formula; symmetry; functional; remark; result
RuSiO4; Cmcm; r²SCAN; -; "unit cell volume 264.5 Å³; number of atoms in the cell 24"
TiAl3; Pmmm; EAM (force field); doubtful: it relaxed to a cell whose proportions differ from the given one's by over 8%; unit cell volume (4 atoms) 68.48 Å³
ZrS2; Pbca; PBEsol; -; volume of the unit cell (Z = 8) 463.5 Å³
ordered HfSi0.5Ge0.5; Pmn21; r²SCAN; -; "cell volume V 140.1 Å³; number of atoms in the cell 8"
CdSnO3; Pnma; HSE06; -; "volume of the conventional unit cell 241.2 Å³; number of formula units Z 4; volume per atom 12.06 Å³"
ZrNi2Si3; I4/mmm; r²SCAN; -; "unit cell volume 334.6 Å³; number of formula units Z 4; volume per atom 13.94 Å³"
Cs2KHSe2O8; C2/m; OFR2; -; "unit-cell volume 496.7 Å³; number of atoms in the cell 28"
LiCa7Y2BiS4F16; I4mm; r2SCAN+rVV10; -; "unit cell volume 917.0 Å³; number of formula units Z 2; volume per atom 14.79 Å³"
AlGaB2As4; P-42m; WC; -; "cell volume V 144.1 Å³; number of formula units Z 1; volume per atom 18.01 Å³"
Ba2LaTaO6; P4/mmm; r²SCAN; -; "unit cell volume (Z = 1) 167.3 Å³; volume per atom 16.73 Å³"
Ca2AlTiSi2O9F; P-1; r²SCAN; -; "unit cell volume 356.5 Å³; number of formula units Z 2"
Pd7Co; I4/mmm; MACE-MPA-0 (machine-learned potential); not the ground state; volume of the unit cell (Z = 2) 240.8 Å³